When a silicon atom occupying a hafnium lattice site complexed with an yttrium atom occupying a hafnium lattice site (SiHf–YHf) in baddeleyite-type HfO2 is calculated with PBE0, the E(0/−1) - E_VBM is 1.37 eV.
When a gallium atom occupying a hafnium lattice site complexed with an yttrium atom occupying a hafnium lattice site (GaHf–YHf) in HfZrO4 in Pc, no. 7 (long-range-ordered alloy) is calculated with PBE0 (remark: the host may rearrange around Ga_Hf–Y_Hf(+1); the host may rearrange around Ga_Hf–Y_Hf(0)), the E(+1/0) - E_VBM is 1.27 eV.
When the chlorine vacancy (VCl) in AuCl in I41/amd, no. 141 is calculated with DD-RSH-CAM, the E(+1/0) - E_VBM is 0.44 eV, the E_CBM - E(+1/0) is 2.59 eV, the E(0/−1) - E_VBM is 1.57 eV and the E_CBM - E(0/−1) is 1.47 eV.
When a tin atom occupying a gallium lattice site (SnGa) in wurtzite GaSb in P63mc, no. 186 is calculated with DFT-HSE06, the E(+1/0) - E_VBM is 0.74 eV and the E_CBM - E(+1/0) is 0.00 eV.
When Ag on Zn's site next to Si on Zn's site in wurtzite ZnO in P63mc is calculated with PBE0, the E(+2/+1) - E_VBM is 0.74 eV.
We ran r2SCAN+rVV10 with HSE06 band edges on an iron atom occupying a silicon lattice site (FeSi) in Si2Se3S in Cm, no. 8 (remark: further charges may be stable) and found that its E(+1/0) - E_VBM is 0.13 eV, its E_CBM - E(+1/0) is 2.76 eV, its E(0/−1) - E_VBM is 1.07 eV and its E_CBM - E(0/−1) is 1.82 eV.
We ran DD-RSH-CAM on the silver vacancy (VAg) in AgZn2GaO4 in I-42m, no. 121 (remark: further charges may be stable) and found that its E(0/−1) - E_VBM is 1.09 eV and its E_CBM - E(0/−1) is 1.62 eV.
We ran DFT-HSE06 on a boron atom occupying a silicon lattice site (BSi) in 8H-SiC (on the 2b lattice site, (x, y, z) = (1/3, 2/3, 0.75)) (remark: further charges may be stable) and found that its E(0/−1) - E_VBM is 0.48 eV and its E_CBM - E(0/−1) is 2.18 eV. Measurements on SiC (6H, P63mc) find a defect level above the valence band of 700 meV (for B, acceptor). Measurements on SiC (phase not stated) find a defect level above the valence band of 0.39 eV (for B, acceptor, thermal activation energy, Hall measurement).